DFT results

Within r²SCAN, PbGe4SiN8 in R3m is found to have a wavenumber of the lowest-lying optical phonon at the Brillouin zone centre (negative if imaginary) of 86.09 cm⁻¹, a directionally averaged lattice thermal conductivity κL at room temperature of 12.26 W/m·K, a lattice thermal conductivity perpendicular to the c axis at room temperature of 11.14 W/m·K, a lattice thermal conductivity parallel to c (300 K) of 14.49 W/m·K and an average lattice thermal conductivity of the isotopically pure crystal at room temperature of 12.47 W/m·K.

Within r²SCAN, Sn₂ZnF₆ in P2₁/c (at 300 K) is found to have a lattice contribution to the thermal conductivity of 0.87 W/m·K, a lattice contribution to thermal conductivity in the isotopically pure limit of 0.87 W/m·K, a lattice thermal conductivity at a crystallite size of 100 nm of 0.79 W/m·K, a thermal diffusivity α (lattice only) of 0.43 mm²/s, an isochoric heat capacity per unit volume of 2.02 MJ/(m³ K) and a heat-capacity-weighted relative anharmonic linewidth (% of phonon frequency) of 6.4.

MgGdCsS₃ in Cmcm was studied in r²SCAN+rVV10, where its zz component of the Cs electric-field-gradient tensor in its principal axis system equals 6.17 ×10²¹ V/m², its cesium electric field gradient (EFG) asymmetry parameter equals 0.06, its Cs NQCC (absolute value) equals 0.511 MHz, its Cs NQR frequency ν_NQR (highest line) equals 0.110 MHz, its zz component of the Gd electric-field-gradient tensor in its principal axis system equals 9.60 ×10²¹ V/m² and its gadolinium electric field gradient (EFG) asymmetry parameter equals 0.58.

Within r²SCAN, CuHo₂Ge₄O₁₂ in P1̄ (at 300 K) is found to have a κL,a of 3.9 W/m·K, a LTC along the b-axis of 4.0 W/m·K and a phonon thermal conductivity parallel to c of 3.8 W/m·K.

GeOsS in P2₁2₁2₁ was studied in r²SCAN+rVV10, where its mean atomic volume equals 16.0 Å³ per atom.

VBa₂H₆ in Fm3̄m was studied in r²SCAN, where its average volume of barium atoms by Bader partitioning equals 26.4 Å3, its average volume of vanadium atoms by Bader partitioning equals 11.7 Å3 and its average volume of hydrogen atoms by Bader partitioning equals 11.4 Å3.

Within r²SCAN, LaBSe₃ in Pna2₁ is found to have a maximum thickness-shear electromechanical coupling coefficient k² of 2.4 %, a largest effective transverse piezoelectric coefficient of a clamped film of 0.32 C m⁻² and a max. energy harvesting FoM of 0.83 GPa.

Within r²SCAN with HSE06 band edges, F_O in Ag₂BaO₂ in I4₁/amd (in equilibrium with the phases into which the crystal would decompose) is found to have an E_form (EF at midgap) of 2.15 eV.